Computed values

| crystal | space group | case | functional | remark | result |
|---|---|---|---|---|---|
| IrCu2Zn | I-4m2, no. 119 | - | r2SCAN | - | real permittivity ε′ at 633 nm -5.6; imaginary part of the dielectric function at 633 nm 22 |
| YOs2 | Fd-3m | - | PBEsol+U | - | density of states within about 0.2 eV of the Fermi energy 1.022 states/eV per atom |
| Ca3Mn2V3O12 | Ia-3d, no. 230 | - | r2SCAN+U | has imaginary modes; without LO-TO splitting | highest phonon wavenumber at q = 0 (without LO–TO splitting) 854 cm-1 |
| MgZr3Ru2 | P4/mmm | - | r2SCAN | - | ΔH_f -0.42 eV atom⁻¹ |
| C18H4Cl4N4S4 | P-1, no. 2 | - | rVV10 | - | direction-averaged hole mass m_h (harmonic mean) 1.173 m_0 |
| chalcopyrite BeSnAs2 | I-42d | at 600 K | r2SCAN | - | cutoff frequency for 50% of the phonon heat transport in 100 nm grains 67 cm-1; cutoff frequency for 90% of the phonon heat transport in 100 nm grains 160 cm-1 |
| Sr3Sb | Pnma, no. 62 | - | r2SCAN+rVV10 | - | resistivity × MFP, worst axis 275 ×10⁻¹⁶ Ω m²; charge-current spin polarization P_j 99 % |
| AuAg | Pmmn | - | mBEEF | - | density of states within about 0.2 eV of the Fermi energy 0.242 states/eV per atom; Fermi-surface average of v_F 11.92 10⁵ m/s |
| LN-type ZnSnO3 | - | interstitial Zn, in the growth environment that most promotes this defect | r2SCAN with HSE06 band edges | further charges may be stable | energy of formation for net charge +2 with the electron chemical potential at the VBM -3.76 eV; energy of formation for net charge 0 with the electron chemical potential at the VBM 2.46 eV |
| LuTa3O9 | Pmc21 | - | r2SCAN | - | self-trapped hole (STH) binding energy 0.68 eV; self-trapped hole (STH) level above E_v 1.93 eV |
| NdCuW2O8 | P-1, no. 2 | - | HSE06 | 4f levels left out | theoretical smallest direct gap 2.72 eV; theoretical E_gap with SO coupling 2.48 eV; theoretical min. direct gap (incl. SOC) 2.67 eV |
| Ag6TaVSe8 | P-4m2 | - | r2SCAN+rVV10 | - | electron effective mass in the ab plane 9.7 m_0; c-axis electron effective mass 1.9 m_0 |
| Zr3Ni12In | P4/mmm, no. 123 | - | r2SCAN | - | incompressibility 184 GPa |
| La6RhBr10 | P-1, no. 2 | - | r2SCAN+rVV10 shifted to the HSE06 gap | - | zero-frequency electronic refractive index 2.90; electronic contribution to the dielectric constant 8.38; real part of the complex refractive index at 589 nm 1.94; long-wavelength Δn 0.348; optical anisotropy Δn (589 nm) 0.377; E_onset (direct absorption, α = 1/μm) 0.56 eV |
| TlInRe2O8 | P-3m1, no. 164 | - | r2SCAN | - | d_NN(Re–O) 1.72 Å; d_NN(In–O) 2.75 Å; d_NN(Tl–O) 2.89 Å |
| MgZn2As2 | P-3m1, no. 164 | - | HSE06+SOC | - | S_a (undoped, 300 K) -609 μV/K; S_a (undoped, 600 K) -359 μV/K; S_a (undoped, 900 K) -271 μV/K; Seebeck coefficient along c at zero doping and T = 300 K -729 μV/K; Seebeck coefficient along c at zero doping and T = 600 K -398 μV/K; Seebeck coefficient along c at zero doping and T = 900 K -284 μV/K |
| Er4Rh7Ge6 | Im-3m | - | r2SCAN | - | intraband plasma energy at the r2SCAN level 2.89 eV; 300 K resistivity of 8-nm-wide square nanowires calculated with the r²SCAN functional 71.5 μΩ cm; electrical resistivity due to phonon scattering at 77 K, calculated with Ziman's formula and the r2SCAN functional 7.63 μΩ cm; Drude momentum relaxation time at T = 300 K calculated with r²SCAN 12.1 fs; r2SCAN phonon-limited TCR at 300 K 0.361 % per K; resistivity anisotropy ρ_max/ρ_min (r2SCAN) 1.00 |
| ordered Sn0.5Ge0.25Si0.25 | R3m, no. 160 | +3% biaxial strain in (0001), no Poisson relaxation | LDA | - | ΔE vs. the undeformed cell 20.98 meV atom⁻¹; ⟨σ_∥⟩ (tension positive) 3.794 GPa |
| a-Sn0.78Zn0.15Ga0.07O1.81 | - | - | r2SCAN+rVV10 | a learned potential made the glass; this method failed its lab check; its conductivities tend to be low | thermal conductivity (Allen-Feldman, 300 K) 0.797 W m-1 K-1; thermal diffusivity a (T = 300 K) 0.321 mm²/s |
| CaRhSi2 | Cmcm | - | r2SCAN | - | average Bader charge of Ca 1.40 e; average Bader charge of Rh -1.53 e; average Bader charge of Si 0.07 e |
| C10H14N2O6S2 | P21/c, no. 14 | - | r2SCAN+rVV10 | - | effective electron mass in the b direction 1.6 m_0; c-axis electron effective mass 8.4 m_0 |
| Cs4MnF6 | R-3c | - | r2SCAN+U | - | EFG V_zz (Mn) 0.146 ×10²¹ V/m²; electric field gradient asymmetry η at the manganese nucleus 0.00; magnitude of the Mn quadrupole coupling constant 1.16 MHz; highest Mn NQR frequency 0.349 MHz; EFG V_zz (F) 3.72 ×10²¹ V/m²; electric field gradient asymmetry η at the fluorine nucleus 0.16 |
| Sr2YPaN4 | P2/m, no. 10 | - | r2SCAN | - | ΔH_f -1.60 eV atom⁻¹ |
| Mo2C (010) (Pbcn)/YSi (010) (Cmcm) interface | - | - | r2SCAN+rVV10 | - | work per unit area to separate the interface into two free surfaces 2.72 J/m2; smallest cross-interface atomic separation 2.27 Å; ΔΦ (Mo2C relative to YSi) 1.75 eV |
| reidite (ZrSiO4) | I41/a, no. 88 | vacant Si site | r2SCAN with HSE06 band edges | further charges may be stable | number of unpaired electrons in the +3 charge state 3; number of unpaired electrons in the +2 charge state 2; number of unpaired electrons in the +1 charge state 1; number of unpaired electrons in the -1 charge state 1; number of unpaired electrons in the -4 charge state 0.00 |
| Sb2SeBr | R-3m, no. 166 | - | HSE06 | - | theoretical energy gap 0.21 eV |
| KAg2GaF6 | P21/c, no. 14 | - | r2SCAN | - | n-type DOS effective mass 0.52 m_0; N_C (300 K) 9.3e+18 cm^-3; energy offset of the second conduction band from the first 2.13 eV; m_h 9.7 m_0; density of states effective mass of holes 10 m_0; VB effective density of states at 300 K 7.9e+20 cm^-3 |
| Ru4PtNi | Cmmm | - | HSE06 | - | volume per atom 13.2 Å³/atom |
| ZnAl2Br8 | C2/m | - | r2SCAN+rVV10 | - | n-type DOS effective mass 0.78 m_0; N_C (300 K) 1.7e+19 cm^-3; energy offset of the second conduction band from the first 0.94 eV; m_h 3.0 m_0; density of states effective mass of holes 6.1 m_0; VB effective density of states at 300 K 3.7e+20 cm^-3 |
| PbNiF6 | R-3, no. 148 | - | r2SCAN+U | - | shear modulus 26 GPa; E 62 GPa |
| K3OI | P4/mmm, no. 123 | - | r2SCAN | - | average lattice thermal conductivity at 300 K 0.861 W m-1 K-1; lattice thermal conductivity (κ_xx + κ_yy + κ_zz)/3 at 300 K with one isotope per element 0.863 W m-1 K-1 |
| ordered Cs0.625K0.375Cl | R-3m, no. 166 | - | r2SCAN+rVV10 | - | energy above the ground-state hull 43 meV atom⁻¹; energy of cohesion 3.35 eV atom⁻¹; ρ_calc 2.97 g/cm3 |